r²SCAN+rVV10 run on Ga2AsSe [P4/mmm, No. 123] finished: total spin moment per formula unit = 0.00 μB